Task: estimate the optPBE-vdW result for Ba3Mn2S6 (space group I4/mmm, no. 139).
Answer: formation energy per atom -1.62 eV/atom

Task: estimate the hybrid DFT (HSE06) result for V2O (space group P-3m1).
Answer: cell volume per atom 10.2 Å^3/atom

Task: estimate the r²SCAN shifted to the HSE06 gap result for Y9AlSi3S21 (space group R3, no. 146).
Answer: long-wavelength index of refraction 2.50, high-frequency dielectric constant ε∞ 6.26, index of refraction n for 589 nm light 2.63, birefringence Δn at long wavelengths 0.006, Δn at 589 nm 0.006 and Vd 16

Q: What does r²SCAN with HSE06 band edges give for a Cl substitutional on O in Mg2ZnO3 (space group P-3m1, no. 164) (site 2d at 1/3 2/3 0.83)?
A: The (+/0) level relative to the valence band maximum is 4.94 eV and the (+/0) level's depth below the conduction band minimum is 0.02 eV.